{"compound": "C14H11NO", "space_group": "P-1, #2", "method": "r²SCAN+rVV10", "volume of the unit cell (54 atoms) [Å³]": 497.3, "volume per atom [Å³]": 9.210}
{"compound": "chalcopyrite CuInS2", "space_group": "I-42d", "method": "vdW-DF3-opt2", "volume of the unit cell [Å³]": 341.6, "number of atoms in the cell": 16, "volume per atom [Å³]": 21.35}
{"compound": "La6NiSb2", "space_group": "P-62m, #189", "method": "r²SCAN+rVV10", "volume of the unit cell (Z = 1) [Å³]": 276.0, "volume per atom [Å³]": 30.67}
{"compound": "MgNiIn", "space_group": "Pnma, #62", "method": "r2SCAN meta-GGA", "volume of the unit cell [Å³]": 225.5, "number of formula units Z": 4}
{"compound": "Tl3CeF6", "space_group": "Fm-3m, #225", "method": "SevenNet-l3i5 (machine-learned potential)", "volume of the unit cell [Å³]": 948.8, "number of formula units Z": 4}
{"compound": "CsGdMnO3", "space_group": "Cmcm, #63", "method": "r²SCAN+U", "volume of the unit cell [Å³]": 466.3, "number of formula units Z": 4}
{"compound": "FeCrO2Br2", "space_group": "Pmm2, #25", "method": "r²SCAN+U+rVV10", "volume of the unit cell [Å³]": 106.4, "number of atoms in the cell": 6, "volume per atom [Å³]": 17.73}
{"compound": "Nb4AgPd", "space_group": "Cmmm, #65", "method": "GGA-PBEsol", "volume of the unit cell [Å³]": 200.6, "number of formula units Z": 2}